First-principles data

When the (100) surface of Mg2Pd2In3 (space group C2/m) (13.7 Å film) is calculated with GGA-PBEsol (remark: doubtful), the density of states N(E) averaged over approximately EF ± 0.2 eV is 0.467 states/eV per atom. We ran TASK on InGa2N2As (space group Imm2, #44) and found that its density of states N(E) averaged over approximately EF ± 0.2 eV is 0.156 states/eV per atom.